First-principles data

crystal; symmetry; case; method; four-phonon scattering fraction for heat-carrying modes at 300 K from the Boltzmann transport equation with r2SCAN [%]; phonon mean free path at 50% cumulative lattice thermal conductivity at 300 K (BTE, r2SCAN) [nm]
monoclinic CaGd2Te4; #12; temperature: 300; r2SCAN; 7.1; 29.7
monoclinic BiCu3Se4; #8; temperature: 300; r2SCAN; 12.6; 18.3